{"formula": "C14 Laves phase MgZn2", "xc": "r²SCAN+rVV10", "unit cell volume [Å³]": 190.0, "number of atoms in the cell": 12}
{"formula": "monoclinic Al2N4ScY", "sg": "Pm, monoclinic", "xc": "PW91", "conventional cell volume [Å³]": 108.4, "number of atoms in the cell": 8}
{"formula": "tetragonal AsCdCs", "sg": "P4/nmm, tetragonal", "xc": "PET-OMAD-S (machine-learned potential)", "cell volume V [Å³]": 183.0, "number of atoms in the cell": 6}
{"formula": "tetragonal Hg3Se2SnTe2", "sg": "P4mm, tetragonal", "xc": "PET-OMat-S (machine-learned potential)", "remark": "doubtful: it relaxed to a cell whose proportions differ from the given one's by over 8%", "conventional cell volume (8 atoms) [Å³]": 233.1}
{"formula": "rhombohedral Cu3GeSr2", "sg": "R-3m, rhombohedral", "xc": "PBEsol", "cell volume V (hexagonal axes) [Å³]": 343.5, "number of atoms in the cell": 18, "volume per atom [Å³]": 19.08}
{"formula": "Ni3Sn-type InTi3", "xc": "PBEsol", "unit cell volume (Z = 2) [Å³]": 139.6}
{"formula": "RbPdU2S4", "sg": "Cmcm", "xc": "r2SCAN", "cell volume V (32 atoms) [Å³]": 783.4}
{"formula": "orthorhombic B6Ta5", "sg": "Cmmm, orthorhombic", "xc": "PBEsol", "cell volume [Å³]": 232.1, "number of formula units Z": 2}
{"formula": "cubic CHf4N3", "sg": "Pm-3m, cubic", "xc": "r2SCAN", "unit cell volume [Å³]": 93.66, "number of formula units Z": 1, "volume per atom [Å³]": 11.71}
{"formula": "rhombohedral AlGaO6Y2", "sg": "R3, rhombohedral", "xc": "PBE", "cell volume V (hexagonal axes, 30 atoms) [Å³]": 360.4}
{"formula": "orthorhombic GaY", "sg": "Cmcm, orthorhombic", "xc": "PET-OMat (a learned potential that was trained on PBE), at its own relaxed structure and not DFT's", "volume of the unit cell (8 atoms) [Å³]": 192.8}
{"formula": "orthorhombic CaO6W2", "sg": "Pnma, orthorhombic", "xc": "r²SCANh", "cell volume (36 atoms) [Å³]": 445.7}
{"formula": "wurtzite SeZn", "xc": "LDA", "cell volume V [Å³]": 87.31, "number of formula units Z": 2}
{"formula": "trigonal Al2O9Sr3Ti", "sg": "P-3m1, trigonal", "xc": "PBEsol", "unit cell volume (15 atoms) [Å³]": 168.1, "volume per atom [Å³]": 11.21}
{"formula": "monoclinic Cu12Sc11Se36Sr12Y", "sg": "C2/m, monoclinic", "xc": "r2SCAN", "volume of the unit cell [Å³]": 3293, "number of atoms in the cell": 144}
{"formula": "hexagonal Rb3S2Se", "sg": "P-62m, hexagonal", "xc": "r²SCAN+rVV10", "volume of the conventional unit cell [Å³]": 423.6, "number of atoms in the cell": 12}
{"formula": "rhombohedral ordered PbSe0.8Te0.2", "sg": "R-3m, rhombohedral", "xc": "SevenNet-0 (machine-learned potential)", "unit-cell volume (hexagonal axes, 30 atoms) [Å³]": 934.4, "volume per atom [Å³]": 31.15}
{"formula": "orthorhombic Al3As3InP", "sg": "Amm2, orthorhombic", "xc": "PBEsol", "volume of the unit cell [Å³]": 375.4, "number of atoms in the cell": 16}
{"formula": "FePtPdCu", "sg": "I-4m2", "xc": "MS2", "cell volume V [Å³]": 106.9, "number of atoms in the cell": 8}
{"formula": "MoWS4", "sg": "P-6m2", "xc": "GFN1-xTB (tight binding)", "remark": "doubtful: it relaxed to a cell whose proportions differ from the given one's by over 8%", "cell volume [Å³]": 103.8, "number of atoms in the cell": 6}
{"formula": "rhombohedral CsLuS2", "sg": "R-3m, rhombohedral", "xc": "BLYP", "volume of the conventional unit cell (hexagonal axes, Z = 3) [Å³]": 359.2, "volume per atom [Å³]": 29.94}
{"formula": "Pd6Cu2B", "sg": "Fm-3m", "xc": "r2SCAN", "conventional cell volume [Å³]": 498.7, "number of atoms in the cell": 36}
{"formula": "tetragonal AgF8Na2Pb", "sg": "P4, tetragonal", "xc": "r2SCAN", "cell volume V [Å³]": 156.0, "number of atoms in the cell": 12, "volume per atom [Å³]": 13.00}
{"formula": "36H-CSi", "xc": "MEAM (force field)", "unit cell volume (Z = 36) [Å³]": 745.4, "volume per atom [Å³]": 10.35}